Simulation summary

Task: estimate the r2SCAN result for ordered Nb3Ga0.5Al0.5 (Pm-3).
Answer: λ at the reflectance dip 470 nm and reflectance at the local minimum of the reflection spectrum 51 %

Q: What does PBEsol give for Ru4WTa5 (P4/mmm)?
A: The lowest zone-centre optic mode frequency (negative when imaginary) is 48.29 cm-1.

Q: What does r2SCAN give for PdAgLa2O6 (P-1)?
A: The compression modulus is 149 GPa.

Task: estimate the r²SCAN+rVV10 result for the Ac(111)/Nb3Se4(10-10) interface.
Answer: work of separation per unit area 1.82 J/m2, shortest film–substrate distance 2.97 angstrom and interfacial contact potential -1.84 eV

Task: estimate the r2SCAN result for GaMnSm3S7 (P6_3).
Answer: modulus of the gallium nuclear quadrupole coupling e²Qq/h 2.23 MHz and highest Ga NQR frequency 1.12 MHz

Q: What does rVV10 give for Al2S2ClBr (Cm) (+2.4% biaxial strain in the (010) plane, other dimensions held)?
A: The lowest zone-centre optic mode frequency (negative when imaginary) is 49.41 cm-1.

Q: What does HSE06 give for Cs4RuO4 (C2/m)?
A: The calculated lowest direct bandgap is 2.10 eV.

Q: What does r²SCAN+rVV10 give for Cs2RhOCl5 (Cmcm)?
A: The 44 component of the elastic stiffness tensor in Voigt notation is 8.2 GPa, the 55 component of the elastic stiffness tensor in Voigt notation is 14.0 GPa and the 66 component of the elastic stiffness tensor in Voigt notation is 11.3 GPa.

Q: What does HSE06 give for MgSr2BaBr8 (P2/m)?
A: The calculated lowest direct bandgap is 5.11 eV and the calculated Eg^SOC is 5.02 eV.

Q: What does r2SCAN give for a cuprous oxide(021) slab (Cmcm) (terminated by half a layer of Cu, with Cu and O beneath, from the bulk band edges)?
A: The surface EA is 4.16 eV.
As measured, Cu2O (cuprite, Pn-3m) has a surface electron affinity of 3.3 eV (approximate).

Q: What does r2SCAN give for AlCuPt3 (Cmcm)?
A: The modulus of the aluminum nuclear quadrupole coupling e²Qq/h is 2.86 MHz and the highest Al NQR frequency is 0.858 MHz.

Q: What does r2SCAN give for Y6PdAu5 (Cmmm)?
A: The unscreened intraband plasma energy is 5.11 eV, the unscreened plasma energy (minimum over polarisation directions) is 4.92 eV, the lowest plasmon energy is 11.91 eV, the LSPR quality factor −ε′/ε″ (λ = 633 nm) is 0.72, the solar absorptance of an opaque sample is 37 % and the luminous transmittance T_lum for a 10 nm thin film is 59 %.

Task: estimate the r2SCAN result for Sn6Fe6Sc (P6/mmm).
Answer: density of states at the Fermi level with spin-orbit coupling 0.45 per eV per atom

Q: What does r2SCAN give for YMgFe (Cmcm)?
A: The average Bader charge of Y is 1.40 e, the average Bader charge of Mg is 0.17 e and the average Bader charge of Fe is -1.57 e.

Q: What does r2SCAN give for scandium monotelluride (P6_3/mmc) (at T = 300 K)?
A: The percentage ratio of third-order to harmonic forces under classical thermal sampling is 21, the four-phonon percentage of the total scattering rate of heat-carrying phonons is 8 and the percentage of lattice thermal conductivity from wave-like tunnelling is 5.

Task: estimate the PBEsol result for alpha-gallium fluoride (temperature: 300).
Answer: c-axis lattice thermal conductivity at 300 K (BTE, PBEsol) 11.43 W/m·K

Task: estimate the r2SCAN result for ZrMgSc2O (P4/mmm).
Answer: modulus of rigidity 62.4 GPa, Young's modulus E 155 GPa, Poisson coefficient 0.24, density ρ 4.10 g/cm3, bulk modulus 101 GPa and universal anisotropy index (5G_V/GR + KV/KR − 6) 0.18

Q: What does RPA@r²SCAN give for Na2H2Cl3F (Pm)?
A: The energy of mixing ΔE_mix (reference states: NaHF2 and NaHCl2, both in space group Pnnm) is 11.63 meV atom⁻¹.

Q: What does r²SCAN with HSE06 band edges give for a vacant S site in Ho3TbS6 (P2_1/m) (at (0.11, 0.25, 0.96), Wyckoff 2e, for the growth condition that minimizes the defect's E_f) (remark: further charges may be stable)?
A: The defect formation energy of the +2 charge state for EF at the valence band edge is -1.93 eV, the defect formation energy of the +1 charge state for EF at the valence band edge is -0.18 eV and the defect formation energy of the 0 charge state for EF at the valence band edge is 1.68 eV.

Task: estimate the r²SCAN+U result for Ag2Mn(BO3)2 (R-3).
Answer: mean Ag Bader volume 16.5 Å3, mean Mn Bader volume 6.7 Å3, mean B Bader volume 1.6 Å3 and mean O Bader volume 12.2 Å3

Task: estimate the r2SCAN result for Ag2Mg3Ba2 (C2/m).
Answer: Fermi-level DOS projected onto Ba 5d orbitals (per eV per Ba atom) 1.05 and Fermi-level DOS projected onto Ag 4d orbitals (per eV per Ag atom) 0.029

Task: estimate the r2SCAN result for BaZn5 (P6/mmm).
Answer: L* 85, CIELAB a* -1, b* -4 and metric chroma C*ab 4

Q: What does r2SCAN give for AcGaThN2 (P21/m)?
A: The modulus of rigidity is 52 GPa and the Young's modulus E is 133 GPa.

Q: What does BLYP give for LiBSe2 (I-42d) (at 3 GPa)?
A: The εs is 7.9.